Simulation summary

Ta4CoSi (space group P4/mcc) by DFT (r2SCAN) → interband part of Im ε(ω) at a photon energy of 0.5 eV 63, interband part of Im ε(ω) at a photon energy of 0.75 eV 38, interband part of Im ε(ω) at a photon energy of 1 eV 42, interband part of Im ε(ω) at a photon energy of 1.25 eV 36, interband part of Im ε(ω) at a photon energy of 1.5 eV 27, interband part of Im ε(ω) at a photon energy of 2 eV 25
HfPd2Zn2 (space group C2/c) by DFT (r2SCAN) → interband part of Im ε(ω) at a photon energy of 0.5 eV 63, interband part of Im ε(ω) at a photon energy of 0.75 eV 47, interband part of Im ε(ω) at a photon energy of 1 eV 32, interband part of Im ε(ω) at a photon energy of 1.25 eV 30, interband part of Im ε(ω) at a photon energy of 1.5 eV 28, interband part of Im ε(ω) at a photon energy of 2 eV 21
Ti4GaSbN2 (space group P-6m2) by DFT (r2SCAN) → interband part of Im ε(ω) at a photon energy of 3 eV 11, interband part of Im ε(ω) at a photon energy of 5 eV 11
Pt2HoSi2 (space group P4/nmm, tetragonal) by DFT (r2SCAN) → interband part of Im ε(ω) at a photon energy of 0.5 eV 42, interband part of Im ε(ω) at a photon energy of 0.75 eV 21, interband part of Im ε(ω) at a photon energy of 1 eV 17, interband part of Im ε(ω) at a photon energy of 1.25 eV 19, interband part of Im ε(ω) at a photon energy of 1.5 eV 17, interband part of Im ε(ω) at a photon energy of 2 eV 10
Au2MgSr (space group Pnma, orthorhombic) by DFT (r2SCAN) → interband part of Im ε(ω) at a photon energy of 0.5 eV 88, interband part of Im ε(ω) at a photon energy of 0.75 eV 55, interband part of Im ε(ω) at a photon energy of 1 eV 34, interband part of Im ε(ω) at a photon energy of 1.25 eV 28, interband part of Im ε(ω) at a photon energy of 1.5 eV 21, interband part of Im ε(ω) at a photon energy of 2 eV 10
PtNi3La2As4 (space group P-4m2, tetragonal) by DFT (r2SCAN) → interband part of Im ε(ω) at a photon energy of 3 eV 11, interband part of Im ε(ω) at a photon energy of 5 eV 8.4
Al6TaTi (space group P4/mmm, tetragonal) by DFT (r2SCAN) → interband part of Im ε(ω) at a photon energy of 3 eV 27, interband part of Im ε(ω) at a photon energy of 5 eV 16
Pd2Cu3Ag (space group P4/mmm) by DFT (r2SCAN) → interband part of Im ε(ω) at a photon energy of 3 eV 9.1, interband part of Im ε(ω) at a photon energy of 5 eV 4.9
Pd5MgSc2 (space group Pbam, orthorhombic) by DFT (r2SCAN) → interband part of Im ε(ω) at a photon energy of 0.5 eV 40, interband part of Im ε(ω) at a photon energy of 0.75 eV 36, interband part of Im ε(ω) at a photon energy of 1 eV 41, interband part of Im ε(ω) at a photon energy of 1.25 eV 36, interband part of Im ε(ω) at a photon energy of 1.5 eV 31, interband part of Im ε(ω) at a photon energy of 2 eV 30
AlZnPdCa (space group R3m, rhombohedral) by DFT (r2SCAN) → interband part of Im ε(ω) at a photon energy of 0.5 eV 34, interband part of Im ε(ω) at a photon energy of 0.75 eV 24, interband part of Im ε(ω) at a photon energy of 1 eV 19, interband part of Im ε(ω) at a photon energy of 1.25 eV 11, interband part of Im ε(ω) at a photon energy of 1.5 eV 11, interband part of Im ε(ω) at a photon energy of 2 eV 5.8
PdTbAs (space group Pnma, orthorhombic) by DFT (r2SCAN) → interband part of Im ε(ω) at a photon energy of 0.5 eV 7.4, interband part of Im ε(ω) at a photon energy of 0.75 eV 7.9, interband part of Im ε(ω) at a photon energy of 1 eV 13, interband part of Im ε(ω) at a photon energy of 1.25 eV 12, interband part of Im ε(ω) at a photon energy of 1.5 eV 14, interband part of Im ε(ω) at a photon energy of 2 eV 18
Li3Mg13 (space group Amm2) by DFT (r2SCAN) → interband part of Im ε(ω) at a photon energy of 0.5 eV 53, interband part of Im ε(ω) at a photon energy of 0.75 eV 31, interband part of Im ε(ω) at a photon energy of 1 eV 84, interband part of Im ε(ω) at a photon energy of 1.25 eV 71, interband part of Im ε(ω) at a photon energy of 1.5 eV 34, interband part of Im ε(ω) at a photon energy of 2 eV 12
Zn2AgCu2 (space group C2/m, monoclinic) by DFT (r2SCAN) → interband part of Im ε(ω) at a photon energy of 0.5 eV 31, interband part of Im ε(ω) at a photon energy of 0.75 eV 27, interband part of Im ε(ω) at a photon energy of 1 eV 24, interband part of Im ε(ω) at a photon energy of 1.25 eV 11, interband part of Im ε(ω) at a photon energy of 1.5 eV 5.0, interband part of Im ε(ω) at a photon energy of 2 eV 2.4
ZnAu6AgSr2 (space group C2/m, monoclinic) by DFT (r2SCAN) → interband part of Im ε(ω) at a photon energy of 0.5 eV 57, interband part of Im ε(ω) at a photon energy of 0.75 eV 34, interband part of Im ε(ω) at a photon energy of 1 eV 24, interband part of Im ε(ω) at a photon energy of 1.25 eV 24, interband part of Im ε(ω) at a photon energy of 1.5 eV 20, interband part of Im ε(ω) at a photon energy of 2 eV 18
CaMg14Zr (space group P-6m2) by DFT (r2SCAN) → interband part of Im ε(ω) at a photon energy of 3 eV 5.8, interband part of Im ε(ω) at a photon energy of 5 eV 1.9
AuHfSi (space group Pnma, orthorhombic) by DFT (r2SCAN) → interband part of Im ε(ω) at a photon energy of 0.5 eV 50, interband part of Im ε(ω) at a photon energy of 0.75 eV 33, interband part of Im ε(ω) at a photon energy of 1 eV 22, interband part of Im ε(ω) at a photon energy of 1.25 eV 19, interband part of Im ε(ω) at a photon energy of 1.5 eV 16, interband part of Im ε(ω) at a photon energy of 2 eV 23
GaNiFe6N2 (space group Fm-3m, cubic) by DFT (r2SCAN) → interband part of Im ε(ω) at a photon energy of 3 eV 14, interband part of Im ε(ω) at a photon energy of 5 eV 10
Zn2AgHf (space group Cmcm, orthorhombic) by DFT (r2SCAN) → interband part of Im ε(ω) at a photon energy of 3 eV 11, interband part of Im ε(ω) at a photon energy of 5 eV 10
Al3Zn2Hf3 (space group Cmcm, orthorhombic) by DFT (r2SCAN) → interband part of Im ε(ω) at a photon energy of 0.5 eV 76, interband part of Im ε(ω) at a photon energy of 0.75 eV 41, interband part of Im ε(ω) at a photon energy of 1 eV 33, interband part of Im ε(ω) at a photon energy of 1.25 eV 30, interband part of Im ε(ω) at a photon energy of 1.5 eV 23, interband part of Im ε(ω) at a photon energy of 2 eV 18
PdIrZr2 (space group Amm2, orthorhombic) by DFT (r2SCAN) → interband part of Im ε(ω) at a photon energy of 3 eV 16, interband part of Im ε(ω) at a photon energy of 5 eV 12
Ir3MnTi4 (space group I4/mmm, tetragonal) by DFT (r2SCAN) → interband part of Im ε(ω) at a photon energy of 3 eV 21, interband part of Im ε(ω) at a photon energy of 5 eV 15
Zn3Ag2Mg3 (space group Pmmm, orthorhombic) by DFT (r2SCAN) → interband part of Im ε(ω) at a photon energy of 0.5 eV 78, interband part of Im ε(ω) at a photon energy of 0.75 eV 40, interband part of Im ε(ω) at a photon energy of 1 eV 37, interband part of Im ε(ω) at a photon energy of 1.25 eV 43, interband part of Im ε(ω) at a photon energy of 1.5 eV 37, interband part of Im ε(ω) at a photon energy of 2 eV 23
CuY2Si3 (space group Fmmm, orthorhombic) by DFT (r2SCAN) → interband part of Im ε(ω) at a photon energy of 0.5 eV 45, interband part of Im ε(ω) at a photon energy of 0.75 eV 15, interband part of Im ε(ω) at a photon energy of 1 eV 12, interband part of Im ε(ω) at a photon energy of 1.25 eV 16, interband part of Im ε(ω) at a photon energy of 1.5 eV 20, interband part of Im ε(ω) at a photon energy of 2 eV 27
Mo5Mn (space group Cmmm) by DFT (r2SCAN) → interband part of Im ε(ω) at a photon energy of 0.5 eV 86, interband part of Im ε(ω) at a photon energy of 0.75 eV 66, interband part of Im ε(ω) at a photon energy of 1 eV 56, interband part of Im ε(ω) at a photon energy of 1.25 eV 53, interband part of Im ε(ω) at a photon energy of 1.5 eV 45, interband part of Im ε(ω) at a photon energy of 2 eV 30